Compound	Symmetry	Theory	Remark	Magnetic moment [μB per formula unit]
VFe₂Pd₆	Fmmm, no. 69	BEEF-vdW	doubtful	5.24
ReSiB	I4mm, no. 107	DFT (r2SCAN)	-	0.00
HgTaS₂	P6₃/mmc, no. 194	rev-vdW-DF2	-	0.00
Ti₄Ta₅C₈O₂	P3̄m1, no. 164	r2SCAN+rVV10	-	0.00
L21 ScCu₂In	-	DFT (r2SCAN)	-	0.00
Zn₂GaAsS₂	Cmc2₁, no. 36	DFT (r2SCAN)	-	0.00
LuFeSi₂	Pnma, no. 62	DFT (PBE)	-	0.00
CsNiRhCl₆	P3̄1m, no. 162	hybrid DFT (HSE06)	another spin order may be lower	2.00